{"compound": "Nb3 Ta2 Ti1", "space_group": "R-3m, no. 166", "method": "r²SCAN", "lowest optical phonon at the zone centre (negative if imaginary) [cm⁻¹]": 122.5}
{"compound": "Hg1 Mg3 S4", "space_group": "P-43m, no. 215", "method": "r²SCAN", "lowest optical phonon at the zone centre (negative if imaginary) [cm⁻¹]": 56.10, "mean electronic relative permittivity": 4.621, "long-wavelength refractive index (mean over directions)": 2.150, "birefringence (extraordinary less ordinary index)": 0.000}
{"compound": "Cd2 Ga3 Mg1 Sc6", "space_group": "C2/m, no. 12", "method": "GGA-PBEsol", "lowest optical phonon at the zone centre (negative if imaginary) [cm⁻¹]": 40.25}
{"compound": "Mg1 Na2 Te4 Zr1", "space_group": "P2/m, no. 10", "method": "GGA-PBEsol", "lowest optical phonon at the zone centre (negative if imaginary) [cm⁻¹]": 33.27}
{"compound": "Ba3 O9 Sn2 Zr1", "space_group": "P-3m1, no. 164", "method": "r²SCAN", "lowest optical phonon at the zone centre (negative if imaginary) [cm⁻¹]": 99.24}
{"compound": "InGa2AlAs4", "space_group": "Pmm2", "system": "+2.4% biaxial strain in the (100) plane", "method": "GGA-PBEsol", "lowest optical phonon at the zone centre (negative if imaginary) [cm⁻¹]": 53.40}
{"compound": "Ag2 Ge1 Hg1 Te4", "space_group": "I-4, no. 82", "system": "+1.5% biaxial strain in the (001) plane", "method": "GGA-PBEsol", "lowest optical phonon at the zone centre (negative if imaginary) [cm⁻¹]": 22.75}
{"compound": "Mg1 Sb1 Tl1", "space_group": "P4/nmm, no. 129", "method": "GGA-PBEsol", "lowest optical phonon at the zone centre (negative if imaginary) [cm⁻¹]": 38.92}
{"compound": "C2 Hf3 N1", "space_group": "P-3m1, no. 164", "system": "+5.4% shear strain between [0001] and [1-100]", "method": "SevenNet-0 (machine-learned potential)", "lowest optical phonon at the zone centre (negative if imaginary) [cm⁻¹]": 83.89}
{"compound": "NbV3Ni8", "space_group": "Immm", "system": "+1% biaxial strain in the (001) plane, other dimensions held", "method": "GGA-PBEsol", "lowest optical phonon at the zone centre (negative if imaginary) [cm⁻¹]": -74.20}
{"compound": "Ag2 Cl6 Ge1 Pb1", "space_group": "R3, no. 146", "method": "r²SCAN", "lowest optical phonon at the zone centre (negative if imaginary) [cm⁻¹]": 29.07, "mean electronic relative permittivity": 3.833, "long-wavelength refractive index (mean over directions)": 1.958, "birefringence (extraordinary less ordinary index)": -0.048}
{"compound": "Cd1 Mg2 O4 Zn1", "space_group": "Cm, no. 8", "system": "+0.5% biaxial strain in the (001) plane", "method": "r²SCAN", "lowest optical phonon at the zone centre (negative if imaginary) [cm⁻¹]": 76.00, "mean electronic relative permittivity": 3.654, "long-wavelength refractive index (mean over directions)": 1.912}
{"compound": "fergusonite LuNbO4", "space_group": "C2/c", "system": "+2% biaxial strain in the (001) plane", "method": "r²SCAN", "lowest optical phonon at the zone centre (negative if imaginary) [cm⁻¹]": 101.9}
{"compound": "Be1 Hg1 Mg2 S4", "space_group": "R3m, no. 160", "method": "GGA-PBEsol", "lowest optical phonon at the zone centre (negative if imaginary) [cm⁻¹]": 15.69}
{"compound": "Hf1 Pt1 S4", "space_group": "P-3m1, no. 164", "system": "-1% biaxial strain in the (0001) plane", "method": "SevenNet-0+D3(BJ) (machine-learned potential)", "lowest optical phonon at the zone centre (negative if imaginary) [cm⁻¹]": 25.53}
{"compound": "As1 Mn2", "space_group": "P4/nmm, no. 129", "method": "HSE", "lowest optical phonon at the zone centre (negative if imaginary) [cm⁻¹]": 86.57}